Simulation summary

According to r²SCAN+rVV10, rhombohedral scandium sesquitelluride in #148 (at 600 kelvin) has a single-grain lattice thermal conductivity κ_l (a axis, 100 nm grain) of 1.4 W/mK, a grain-interior phonon thermal conductivity parallel to b at 100 nm grain size of 1.4 W/mK and a lattice thermal conductivity along the c axis within a single 100 nm grain of 1.1 W/mK. According to r2SCAN, Zn3Al2Se6 in R3 (at 600 K) has a single-grain lattice thermal conductivity κ_l (a axis, 100 nm grain) of 1.8 W/mK, a grain-interior phonon thermal conductivity parallel to b at 100 nm grain size of 1.8 W/mK and a lattice thermal conductivity along the c axis within a single 100 nm grain of 1.9 W/mK. At the r²SCAN+U+rVV10 level, monoclinic InCrF4 in #12 (at 300 kelvin) shows a single-grain lattice thermal conductivity κ_l (a axis, 100 nm grain) of 1.5 W/mK, a grain-interior phonon thermal conductivity parallel to b at 100 nm grain size of 3.4 W/mK and a lattice thermal conductivity along the c axis within a single 100 nm grain of 0.54 W/mK. At the r2SCAN level, 24R-carborundum (at 600 kelvin) shows a single-grain lattice thermal conductivity κ_l (a axis, 100 nm grain) of 68 W/mK, a grain-interior phonon thermal conductivity parallel to b at 100 nm grain size of 68 W/mK and a lattice thermal conductivity along the c axis within a single 100 nm grain of 47 W/mK. At the r²SCAN+U level, CoMn2O4 in I41/amd (at 600 K) shows a single-grain lattice thermal conductivity κ_l (a axis, 100 nm grain) of 7.2 W/mK, a grain-interior phonon thermal conductivity parallel to b at 100 nm grain size of 7.2 W/mK and a lattice thermal conductivity along the c axis within a single 100 nm grain of 3.7 W/mK. At the r2SCAN level, monoclinic cobalt diphosphide in #14 (at 300 kelvin) shows a single-grain lattice thermal conductivity κ_l (a axis, 100 nm grain) of 27 W/mK, a grain-interior phonon thermal conductivity parallel to b at 100 nm grain size of 34 W/mK and a lattice thermal conductivity along the c axis within a single 100 nm grain of 30 W/mK. At the r²SCAN+U level, orthorhombic Ca2VO3 in #71 (at 600 kelvin) shows a single-grain lattice thermal conductivity κ_l (a axis, 100 nm grain) of 7.6 W/mK, a grain-interior phonon thermal conductivity parallel to b at 100 nm grain size of 6.3 W/mK and a lattice thermal conductivity along the c axis within a single 100 nm grain of 5.7 W/mK. At the r2SCAN level, hexagonal SrInAsO in #186 (at 300 kelvin) shows a single-grain lattice thermal conductivity κ_l (a axis, 100 nm grain) of 4.0 W/mK, a grain-interior phonon thermal conductivity parallel to b at 100 nm grain size of 4.0 W/mK and a lattice thermal conductivity along the c axis within a single 100 nm grain of 2.2 W/mK. At the r2SCAN level, tetragonal PrSF in #129 (at 300 kelvin) shows a single-grain lattice thermal conductivity κ_l (a axis, 100 nm grain) of 4.1 W/mK, a grain-interior phonon thermal conductivity parallel to b at 100 nm grain size of 4.1 W/mK and a lattice thermal conductivity along the c axis within a single 100 nm grain of 3.5 W/mK. At the r2SCAN level, Cs2CaH4 in I4/mmm (at 300 K) shows a single-grain lattice thermal conductivity κ_l (a axis, 100 nm grain) of 3.1 W/mK, a grain-interior phonon thermal conductivity parallel to b at 100 nm grain size of 3.1 W/mK and a lattice thermal conductivity along the c axis within a single 100 nm grain of 1.1 W/mK. At the r2SCAN level, monoclinic gadolinium disilicate in #14 (at 600 kelvin) shows a single-grain lattice thermal conductivity κ_l (a axis, 100 nm grain) of 1.9 W/mK, a grain-interior phonon thermal conductivity parallel to b at 100 nm grain size of 1.9 W/mK and a lattice thermal conductivity along the c axis within a single 100 nm grain of 2.0 W/mK. At the r2SCAN level, trigonal AgPt2Se3 in #164 (at 300 kelvin) shows a single-grain lattice thermal conductivity κ_l (a axis, 100 nm grain) of 2.2 W/mK, a grain-interior phonon thermal conductivity parallel to b at 100 nm grain size of 2.2 W/mK and a lattice thermal conductivity along the c axis within a single 100 nm grain of 0.53 W/mK. According to r2SCAN, Al2S3 in Cc (at 300 K) has a single-grain lattice thermal conductivity κ_l (a axis, 100 nm grain) of 5.4 W/mK, a grain-interior phonon thermal conductivity parallel to b at 100 nm grain size of 4.2 W/mK and a lattice thermal conductivity along the c axis within a single 100 nm grain of 7.2 W/mK. According to r²SCAN+rVV10, trigonal BaMg5Bi4 in #164 (at 300 kelvin) has a single-grain lattice thermal conductivity κ_l (a axis, 100 nm grain) of 0.97 W/mK, a grain-interior phonon thermal conductivity parallel to b at 100 nm grain size of 0.97 W/mK and a lattice thermal conductivity along the c axis within a single 100 nm grain of 0.81 W/mK. According to r2SCAN, tetragonal magnesium boronitride in #123 (at 300 kelvin) has a single-grain lattice thermal conductivity κ_l (a axis, 100 nm grain) of 13 W/mK, a grain-interior phonon thermal conductivity parallel to b at 100 nm grain size of 13 W/mK and a lattice thermal conductivity along the c axis within a single 100 nm grain of 7.3 W/mK. At the r²SCAN+U level, CsFe(SO4)2 in P-3 (at 300 K) shows a lattice thermal conductivity along the c axis within a single 100 nm grain of 0.62 W/mK.